First-principles data

1. PdAg2Al6 (Immm, no. 71): DFT (r2SCAN) rigidity modulus 35.1 GPa, elastic modulus 94.4 GPa, Poisson's ratio 0.34, crystal density 4.96 g/cm3, modulus of hydrostatic compression 101 GPa, universal anisotropy index A^U 0.52
2. ZrSn2O6 (P-31m, no. 162): DFT (r2SCAN) rigidity modulus 102 GPa, elastic modulus 261 GPa, Poisson's ratio 0.28, crystal density 6.41 g/cm3, modulus of hydrostatic compression 198 GPa, universal anisotropy index A^U 0.48
3. W3B (Cmcm, no. 63): DFT (r2SCAN) rigidity modulus 139 GPa, elastic modulus 365 GPa
4. SrLa3Rh4O12 (Pm): DFT (r2SCAN) rigidity modulus 58.9 GPa, elastic modulus 160 GPa, Poisson's ratio 0.36, crystal density 7.40 g/cm3, modulus of hydrostatic compression 187 GPa, universal anisotropy index A^U 0.73